1. SiSeS (C2/m): r²SCAN+rVV10 distance to the next valence band 0.71 eV
2. Cu2BeSiSe4 (I-42m): r²SCAN nearest neighbours (Be–Se) 2.28 Å, nearest neighbours (Si–Se) 2.32 Å, nearest neighbours (Cu–Se) 2.38 Å